First-principles data

- Ba3Nb6Si4O26 (P-62m): DFT (r2SCAN) unit cell volume 547.2 Å³, number of formula units Z 1
- Mg2AgGaSe4 (I-42m): hybrid DFT (HSE06) unit cell volume 410.6 Å³, number of atoms in the cell 16
- CaZn2Al2 (I4/mmm): r2SCAN+D4 unit cell volume 187.9 Å³, number of atoms in the cell 10
- C15H12BrClN2O3 (Cc): r2SCAN+rVV10 unit cell volume (136 atoms) 1423 Å³
- YRh2B2C (I4/mmm): DFT (PBEsol) unit cell volume 144.5 Å³, number of atoms in the cell 12
- Rh3TiHf2 (No. 123): DFT (LDA) unit cell volume 93.54 Å³, number of atoms in the cell 6
- BiCuPdO (No. 129): DFT (r2SCAN) unit cell volume 149.6 Å³, number of atoms in the cell 8
- B2 ScAg (Pm-3m): DFT (LDA) unit cell volume 37.24 Å³, number of atoms in the cell 2
- Al3Fe3CuMn (No. 44): DFT (PBEsol) unit cell volume (Z = 2) 185.7 Å³, volume per atom 11.60 Å³
- CrTa2N3 (No. 189): DFT (PBEsol) unit cell volume 63.72 Å³, number of formula units Z 1
- Ti4Sm2BaO12 (No. 6): B3LYP unit cell volume (171 atoms) 2156 Å³
- Rb3GdF6 (P-3m1): r2SCAN+rVV10 unit cell volume 191.0 Å³, number of atoms in the cell 10
- Ni2CuPt2Fe2 (No. 12): DFT (PBEsol) unit cell volume (Z = 2) 171.6 Å³
- Ga3In2As5 (No. 160): PET-MAD-S 1.6 (machine-learned potential) unit cell volume (hexagonal axes) 752.4 Å³, number of formula units Z 3
- TaHf2C2N (No. 164): DFT (PBE) unit cell volume (6 atoms) 71.22 Å³
- CrZnO4 (No. 82): r2SCAN+U unit cell volume (12 atoms) 226.7 Å³